Simulation summary

Task: estimate the r2SCAN+rVV10 result for AgUBr5 [C2/c, No. 15].
Answer: minimum Ag–Br interatomic distance 2.55 Å and minimum U–Br interatomic distance 2.70 Å

Task: estimate the r2SCAN+U result for NiTeO2 [P1, No. 1].
Answer: density-of-states mass of conduction electrons 6.4 m_e, effective conduction band density of states (300 K) 4.1e+20 cm^-3, energy offset of the next same-spin conduction band 0.17 eV, hole eff. mass 2.1 m_e, m*_DOS,h 2.3 m_e and valence-band effective DOS at room temperature 8.8e+19 cm^-3

Task: estimate the r2SCAN meta-GGA result for Cu3Au3Zn2 [Immm].
Answer: Fermi-level density of states 0.23 per eV per atom

Q: What does HSE06 hybrid DFT give for normal spinel MgAl2O4?
A: The calculated smallest direct gap is 7.19 eV.

Q: What does r2SCAN + spin-orbit coupling give for p-type transport in CaZrN2 [R-3m, No. 166] (remark: The undoped crystal's own electrons and holes change the coefficient by 10 μV/K or more up to 10¹⁸ per cm³ at 900 K, and the second set's often at heavier doping and lower temperature too. Those values hang on the gap, and on giving electrons and holes the same relaxation time. r2SCAN usually makes a gap too narrow. HSE06 gives these bands a gap of 1.38 eV)?
A: The Seebeck coefficient α for a doping density of 1e+18/cm³ at 600 K is 571 μV/K, the Seebeck coefficient α for a doping density of 1e+19/cm³ at 600 K is 376 μV/K, the Seebeck coefficient α for a doping density of 1e+20/cm³ at 600 K is 192 μV/K and the Seebeck coefficient α for a doping density of 1e+21/cm³ at 600 K is 79 μV/K.

Task: estimate the r2SCAN meta-GGA result for the (100) surface of Mg2CdZnO4 [I-42m] (7.1 Å film).
Answer: surface ionization energy 6.2 eV

Q: What does PET-MAD-S 1.6 (machine-learned potential) give for Bi2O2Te [I4/mmm, No. 139] (uniaxial ε_[001] = +3%, ε_⊥ = 0)?
A: The lowest zone-centre optic mode frequency (negative when imaginary) is 13.03 cm-1.

Q: What does HSE06 hybrid DFT give for CaGaSn [P6_3/mmc, No. 194] (at 1 GPa) (remark: doubtful)?
A: The density of states within about 0.4 eV of the Fermi energy is 0.113 states/eV per atom.

Q: What does r2SCAN meta-GGA give for Sc3TaAl8 [R3m, No. 160]?
A: The interband contribution to ε_2 at 3 eV is 15 and the interband contribution to ε_2 at 5 eV is 11.

Task: estimate the r2SCAN meta-GGA result for LiPrW2O8 [P-1, No. 2].
Answer: stiffness coefficient c11 145 GPa, stiffness coefficient c12 66.1 GPa, stiffness coefficient c13 60.6 GPa, stiffness coefficient c22 167 GPa, stiffness coefficient c23 41.9 GPa and stiffness coefficient c33 128 GPa

Q: What does r2SCAN+U give for BaV13O18 [P1, No. 1]?
A: The net magnetization is 0.1 μB/atom.

Q: What does r2SCAN + spin-orbit coupling give for electron carriers in Ca3Si2P4 [P2_1/c, No. 14] (remark: The undoped crystal's own electrons and holes change the coefficient by 10 μV/K or more up to 10¹⁸ per cm³ at 900 K, and the second set's often at heavier doping and lower temperature too. Those values hang on the gap, and on giving electrons and holes the same relaxation time. r2SCAN usually makes a gap too narrow. HSE06 gives these bands a gap of 1.52 eV)?
A: The Seebeck coefficient α for a doping density of 1e+18/cm³ at 900 K is -656 μV/K, the Seebeck coefficient α for a doping density of 1e+19/cm³ at 900 K is -469 μV/K, the Seebeck coefficient α for a doping density of 1e+20/cm³ at 900 K is -274 μV/K and the Seebeck coefficient α for a doping density of 1e+21/cm³ at 900 K is -98 μV/K.